Computed values

1. triclinic Si3BP5 (P1): r2SCAN+rVV10 unit cell volume (9 atoms) 156.2 Å³
2. trigonal intermetallic RhCo (P-3m1): DFT (PBE) unit-cell volume (6 atoms) 76.39 Å³
3. FeCoNi4Zn2C2 (I4/mmm): DFT (PBEsol) unit cell volume 203.6 Å³, number of formula units Z 2
4. rhombohedral Ga5P2As2Sb (R3m): PET-OMAD-S (machine-learned potential) unit cell volume (hexagonal axes) 680.7 Å³, number of atoms in the cell 30, volume per atom 22.69 Å³
5. Ba3CaTi4O12 (Im-3m): rigid-ion Morse (force field) volume of the unit cell 498.9 Å³, number of formula units Z 2
6. monoclinic intermetallic Pt4MgGa5 (Cm): DFT (r2SCAN) volume of the unit cell 330.6 Å³, number of formula units Z 2, volume per atom 16.53 Å³
7. cubic Sr3AsSb (Pm-3m): revTPSS volume of the unit cell (Z = 1) 197.7 Å³
8. trigonal intermetallic Au5CuSn6 (P-3m1): DFT (PBE) unit cell volume (Z = 1) 276.7 Å³
9. monoclinic Fe4Ga5Si3 (iron gallium silicide) (C2): DFT (PBEsol) unit cell volume (Z = 2) 355.9 Å³
10. tetragonal BeCdO2 (beryllium cadmium oxide) (I-42d): DFT (PBEsol) cell volume (16 atoms) 166.4 Å³, volume per atom 10.40 Å³
11. Sr2In3Bi2 (C2/m): DFT (r2SCAN) unit cell volume (14 atoms) 452.6 Å³
12. orthorhombic intermetallic Mg6PdCu2 (Immm): DFT (r2SCAN) cell volume (Z = 4) 645.8 Å³, volume per atom 17.94 Å³